Calculated properties

BiMn(AsO4)2 in I-4m2
functional: HSE06
calculated bandgap energy: 0.00 eV

Rb2HfBrCl5 in I4mm
functional: r²SCAN+rVV10
centroid of the Rb-projected phonon DOS: 58 cm^-1
centroid of the Hf-projected phonon DOS: 121 cm^-1
centroid of the Br-projected phonon DOS: 109 cm^-1
centroid of the Cl-projected phonon DOS: 164 cm^-1

ordered PbZr0.5Ti0.5O3 in R3m, lead-site tantalum, Wyckoff 3a (0, 0, 0), at the chemical potential limit that most favors the defect
functional: r²SCAN with HSE06 band edges
remark: further charges may be stable
formation energy (EF = Eg/2): 2.56 eV

orthorhombic Ga2Se3 in Imm2
functional: r²SCAN+rVV10 shifted to the HSE06 gap
calculated absorption edge offset above Eg: 0.46 eV
optical absorption edge at 10 μm⁻¹ (direct transitions only): 3.43 eV
589 nm absorption coefficient due to k-conserving transitions: 1.1 per μm
theoretical maximum power conversion efficiency of a 0.5 μm thick solar cell from direct absorption: 18.7 %

Pt8Zn2Sn in C2/m
functional: r2SCAN
volume: 15.4 A^3/atom

Zn2Al2S5 in P21
functional: HSE06
calculated direct gap Eg^dir: 4.31 eV

Sr3O(CO4) in I4/mcm, negative charge carriers (e⁻)
functional: r²SCAN+SOC
900 K Seebeck coefficient when doped to 1e+18 carriers per cubic centimeter: -805 μV/K
900 K Seebeck coefficient when doped to 1e+19 carriers per cubic centimeter: -607 μV/K
900 K Seebeck coefficient when doped to 1e+20 carriers per cubic centimeter: -408 μV/K
900 K Seebeck coefficient when doped to 1e+21 carriers per cubic centimeter: -205 μV/K

Y8GeSe3S4 in R-3m
functional: r2SCAN
resistivity–mean free path product along the worst axis: 27.1 ×10⁻¹⁶ Ω m²

Ta14NbIr in Cmmm
functional: r2SCAN
mean Bader atomic volume of tantalum: 17.4 Å^3
mean Bader atomic volume of niobium: 16.2 Å^3
mean Bader atomic volume of iridium: 23.2 Å^3

AlSiP in P3m1
functional: r2SCAN
powder SHG coefficient: 16.3 pm/V
maximum SHG coefficient d for parallel pump and harmonic polarizations: 34.7 pm/V
Miller's rule coefficient Δ: 0.033 pm/V

FeRh2Cu in Fm-3m
functional: r2SCAN
bulk modulus: 212 GPa

Ba2SbTe5 in I4mm
functional: r²SCAN+rVV10
stiffness matrix element C11: 76.3 GPa
stiffness matrix element C12: 40.7 GPa
stiffness matrix element C13: 20.1 GPa
stiffness matrix element C33: 46.9 GPa
stiffness matrix element C44: 11.3 GPa
stiffness matrix element C66: 27.0 GPa

crystalline Be on amorphous HfO2 with 2 O/nm² between them
functional: r²SCAN with HSE06 band edges
remark: a learned potential made the glass; doubtful
p-type Schottky barrier: 4.116 eV

Ti4Ta2Mo in P-1
functional: r2SCAN
stiffness matrix element C24: -3.1 GPa
stiffness matrix element C25: 3.3 GPa
stiffness matrix element C26: -2.1 GPa
stiffness matrix element C34: 6.0 GPa
stiffness matrix element C35: 1.3 GPa
stiffness matrix element C36: 16.2 GPa

Hf3VC2As2 in P3m1
functional: r2SCAN
slope of ln(magnetic moment) vs. ln(volume): 7.48
K: 166 GPa

C16H12Cl4N2 in P2_1/c
functional: r²SCAN+rVV10
distance to the convex hull: 313 meV/atom
atomisation energy per atom: 4.92 eV per atom
density ρ: 1.63 g cm⁻³